Calculated properties

* tetragonal Ga4ZnCo5 in No. 123: r2SCAN electron occupation of the 3d subshell per cobalt atom 8.0, occupied Co 3d band center relative to the Fermi level -1.85 eV, electron occupation of the 3d subshell per zinc atom 9.9, occupied Zn 3d band center relative to the Fermi level -7.24 eV, electron occupation of the 4s subshell per gallium atom 1.1, occupied Ga 4s band center relative to the Fermi level -7.78 eV
* Sr2Ag3Zn in Fmmm: r2SCAN electron occupation of the 4d subshell per silver atom 9.9, occupied Ag 4d band center relative to the Fermi level -5.03 eV, electron occupation of the 3d subshell per zinc atom 10, occupied Zn 3d band center relative to the Fermi level -7.57 eV
* CuTa2Se6 in C2/m: r2SCAN+rVV10 electron occupation of the 3d subshell per copper atom 9.5, occupied Cu 3d band center relative to the Fermi level -3.55 eV, electron occupation of the 5d subshell per tantalum atom 3.8, electron occupation of the 4p subshell per selenium atom 4.4, occupied Se 4p band center relative to the Fermi level -3.38 eV
* orthorhombic Zn9Cu2Sr3 in No. 71: r2SCAN electron occupation of the 3d subshell per copper atom 9.8, occupied Cu 3d band center relative to the Fermi level -3.03 eV, electron occupation of the 3d subshell per zinc atom 10, occupied Zn 3d band center relative to the Fermi level -7.43 eV
* rhombohedral Pd3CeRb2F12 in No. 166: r2SCAN electron occupation of the 4d subshell per palladium atom 8.4, Pd 4d-band center vs. VBM (occupied states) -1.64 eV, electron occupation of the 2p subshell per fluorine atom 5.5, F 2p-band center vs. VBM (occupied states) -3.79 eV
* tetragonal AgSc2Y in No. 99: r2SCAN electron occupation of the 4d subshell per yttrium atom 2.2, occupied Y 4d band center relative to the Fermi level -1.20 eV, electron occupation of the 3d subshell per scandium atom 1.8, occupied Sc 3d band center relative to the Fermi level -0.98 eV, electron occupation of the 4d subshell per silver atom 9.7, occupied Ag 4d band center relative to the Fermi level -5.28 eV
* cubic PuLiCs2Cl6 in No. 225: r2SCAN+U electron occupation of the 5p subshell per cesium atom 6.0, Cs 5p-band center vs. VBM (occupied states) -7.53 eV, electron occupation of the 6d subshell per plutonium atom 1.9, electron occupation of the 5f subshell per plutonium atom 5.3, Pu 5f-band center vs. VBM (occupied states) -0.53 eV, electron occupation of the 3p subshell per chlorine atom 5.6
* orthorhombic SnSrBa2O in No. 74: r2SCAN+rVV10 electron occupation of the 5p subshell per barium atom 5.9, occupied Ba 5p band center relative to the Fermi level -14.01 eV, electron occupation of the 5s subshell per tin atom 1.7, occupied Sn 5s band center relative to the Fermi level -6.59 eV, electron occupation of the 5p subshell per tin atom 4.3, occupied Sn 5p band center relative to the Fermi level -1.24 eV
* Sr4Cu3In in Pmm2: r2SCAN electron occupation of the 3d subshell per copper atom 9.9, occupied Cu 3d band center relative to the Fermi level -2.87 eV, electron occupation of the 5s subshell per indium atom 1.7, occupied In 5s band center relative to the Fermi level -5.44 eV, electron occupation of the 5p subshell per indium atom 3.1, occupied In 5p band center relative to the Fermi level -1.57 eV
* monoclinic V3Zr2Ge4 in No. 14: r2SCAN electron occupation of the 4d subshell per zirconium atom 3.2, occupied Zr 4d band center relative to the Fermi level -2.70 eV, electron occupation of the 3d subshell per vanadium atom 4.0, occupied V 3d band center relative to the Fermi level -2.01 eV, electron occupation of the 4s subshell per germanium atom 1.3, occupied Ge 4s band center relative to the Fermi level -9.70 eV
* tetragonal RuMgP in No. 129: r2SCAN electron occupation of the 4d subshell per ruthenium atom 7.5, occupied Ru 4d band center relative to the Fermi level -3.29 eV, electron occupation of the 3p subshell per phosphorus atom 3.9, occupied P 3p band center relative to the Fermi level -5.19 eV
* monoclinic Sn2Cs2Se2S in No. 12: r2SCAN+rVV10 electron occupation of the 5p subshell per cesium atom 6.0, Cs 5p-band center vs. VBM (occupied states) -9.35 eV, electron occupation of the 5s subshell per tin atom 1.7, Sn 5s-band center vs. VBM (occupied states) -6.62 eV, electron occupation of the 5p subshell per tin atom 2.0, electron occupation of the 4p subshell per selenium atom 4.8